Calculated properties

With r2SCAN, we obtain for MgAlSi (P-62m, #189) a cell volume of 158.0 Å³, a number of atoms in the cell of 9 and a volume per atom of 17.56 Å³.
With r2SCAN, we obtain for K2Zn3H8 (P21/c) a cell volume (52 atoms) of 789.9 Å³.
Calculations on CdHg<sub>2</sub>SeTe<sub>2</sub> (Cmc2<sub>1</sub>, #36) with PET-OMAD-S+D3(BJ) (machine-learned potential) yield a cell volume (Z = 4) of 748.6 Å³.
Calculations on In3AlSbAs3 (Cm) with PET-OMat-S (machine-learned potential) yield a cell volume of 473.0 Å³ and a number of formula units Z of 2.
With PET-OMAD-S (machine-learned potential), we obtain for Ga<sub>4</sub>P<sub>3</sub>As (I-42m, #121) a cell volume of 331.4 Å³ and a number of formula units Z of 2.
With MACE-MPA-0 (machine-learned potential), we obtain for Pb<sub>6</sub>O (P-31c, #163) a cell volume (Z = 2) of 388.9 Å³.
With PBE, we obtain for Ba<sub>2</sub>SnTiO<sub>6</sub> (Amm2, #38) a cell volume of 283.5 Å³, a number of formula units Z of 2 and a volume per atom of 14.18 Å³.
Calculations on Ag<sub>3</sub>Al<sub>2</sub>GaO<sub>6</sub> (C2/m, #12) with r2SCAN yield a cell volume (24 atoms) of 271.8 Å³.
With SevenNet-l3i5 (machine-learned potential), we obtain for BaSr<sub>2</sub>Sc<sub>2</sub>O<sub>6</sub> (I4/mmm, #139) a cell volume (22 atoms) of 358.5 Å³.
With HSE03, we obtain for VSn (I4/mmm, #139) a cell volume (8 atoms) of 150.0 Å³.
With r2SCAN, we obtain for SrLaCuMnO<sub>6</sub> (Cm, #8) a cell volume of 226.6 Å³ and a number of atoms in the cell of 20.
Calculations on rock salt ZnS (Fm-3m, #225) with PBEsol yield a cell volume (8 atoms) of 126.6 Å³.